Simulation summary

PBEsol run on HfTa3C2N2 (space group P3m1) finished: cell volume per atom = 11.4 A^3/atom
HSE06 run on RbRhTe2 (space group R-3m) finished: calculated band gap Eg = 1.04 eV
r²SCAN+rVV10 run on fcc Cu(100) covered by orthorhombic CuTe(001), fit 2 finished: work of separation per unit area = 1.15 J m⁻², shortest nearest-neighbor distance across the interface = 2.64 Å, contact potential difference = 0.0147 eV
HSE06 run on Al7BN8 (space group Cm), Ta on Al's site, site 4b at 0.34 0.24 0.17 finished: (2−/−) double acceptor level above the valence band = 4.94 eV, (2−/−) double acceptor level below the conduction band = 0.12 eV
r²SCAN+rVV10 run on orthorhombic Cs2P3(111) covered by fcc Pt(100) finished: shortest nearest-neighbor distance across the interface = 2.22 Å, interface dipole barrier = 4.22 eV
r²SCAN run on Ac2TcO5 (space group I4/m) finished: energy separation between the two highest valence bands = 0.00 eV
r²SCAN run on ordered BaPt2Ga1.5Al0.5 (space group P-4m2) finished: ε2^inter(3 eV) = 6.9, ε2^inter(5 eV) = 5.5
r²SCAN run on K2HAsO4·6H2O (space group Cc) (remark: signs depend on the cell's orientation) finished: linear electrooptic coefficient r51 (ionic term) = 1.05 pm/V, linear electrooptic coefficient r31 (ionic term) = 0.91 pm/V, linear electrooptic coefficient r33 (ionic term) = -1.14 pm/V, linear electrooptic coefficient r13 (ionic term) = 0.78 pm/V, linear electrooptic coefficient r23 (ionic term) = 0.61 pm/V, linear electrooptic coefficient r53 (ionic term) = 0.40 pm/V
r²SCAN run on strontium difluoride (space group P-62m) finished: bulk modulus B0 = 83 GPa; vs experimental value: SrF2 (Fm-3m): bulk modulus 69.9 GPa
r²SCAN run on Lu3Ir (space group Pnma) finished: cell volume per atom = 24.5 A^3/atom
r²SCAN+rVV10 run on NiVTe (space group P-3m1) finished: partial DOS of Ni 3d states at EF per eV and Ni atom = 0.73, partial DOS of V 3d states at EF per eV and V atom = 1.16, partial DOS of Te 5s states at EF per eV and Te atom = 0.006, partial DOS of Te 5p states at EF per eV and Te atom = 0.23
r²SCAN run on MnCo3H4 (space group Pm-3m) finished: reflection dip wavelength λ_dip = 400 nm, reflectivity at the dip = 48 %